DFT results

## tetragonal Cs2PdH2 (I4/mmm, No. 139)
r2SCAN+rVV10 results
electron effective mass in the ab plane: 0.34 m_0
electron effective mass along the c axis: 0.59 m_0

## tetragonal Sc2Rh4ZnGa (P4/mmm, No. 123)
DFT-r2SCAN results
298 K rms displacement ⟨u_c²⟩^(1/2) of gallium atoms: 0.074 Å
Ga RMS displacement ⊥ c at 298 K: 0.072 Å

## ScGaAl2N4 (Pmm2), +2% biaxial strain in the (001) plane
DFT-PBEsol results
lowest optical phonon frequency at Γ (imaginary shown as negative): 160.2 cm⁻¹
direction-averaged optical dielectric constant: 5.708
isotropically averaged refractive index n(λ → ∞): 2.389

## tetragonal KInI2 (P4/mmm, No. 123)
r2SCAN+rVV10 results
EFG tensor eigenvalue Vzz for K: 0.036 ×10²¹ V/m²
η of the EFG at K: 0.00
magnitude of e²qQ/h at the K site: 0.053 MHz
highest nuclear quadrupole resonance frequency of potassium: 0.026 MHz
EFG tensor eigenvalue Vzz for In: -0.143 ×10²¹ V/m²
η of the EFG at In: 0.00

## orthorhombic LaSn (Cmmm, No. 65)
DFT-r2SCAN results
avg. Bader charge (La): 1.17 e
avg. Bader charge (Sn): -1.17 e

## TiPdIn (Cmcm)
DFT-r2SCAN results
Ti 3d PDOS at EF (states/eV/Ti atom): 0.99
Pd 4d PDOS at EF (states/eV/Pd atom): 0.24
In 5s PDOS at EF (states/eV/In atom): 0.028
In 5p PDOS at EF (states/eV/In atom): 0.23

## tetragonal YMg2Pd5 (I4/mmm, No. 139)
DFT-r2SCAN results
ρ(300 K): 8.8 uOhm cm

## tetragonal Na2CaLuF8 (I-4m2, No. 119)
DFT-r2SCAN results
ΔHf: -3.48 eV atom⁻¹

## rhombohedral CsSmS2 (R-3m, No. 166)
r2SCAN+rVV10 shifted to the HSE06 gap results
remark: 4f levels left out
direct-transition absorption onset at α = 1 × 10⁴ cm⁻¹: 3.49 eV
calculated onset energy in excess of the band gap Eg: 0.50 eV
direct-transition absorption onset at α = 10 × 10⁴ cm⁻¹: 3.64 eV
coefficient of direct absorption for 589 nm light: 0.00 per μm
maximum theoretical PV efficiency for a 0.5-micrometer-thick absorber (direct absorption only): 1.1 %

## Ti2GaC (R3m), Al substituting for Ga, 25% Al
mTASK results
D(E) averaged from about 0.4 eV below to about 0.4 eV above EF: 0.326 states/eV per atom

## monoclinic manganese(II) orthophosphate (Mn3(PO4)2) (P2_1/c, No. 14)
r2SCAN+U results
bulk elastic modulus: 90 GPa

## cubic VMg3Se4 (P-43m, No. 215)
DFT-r2SCAN results
ΔHf: -1.07 eV atom⁻¹